Computed values

Cs3O6Rb2Re in C2/m, no. 12; r2SCAN meta-GGA; oxygen 2p occupation number per atom: 5.1; DOS-weighted average of E − E_VBM over occupied O 2p states: -1.59 eV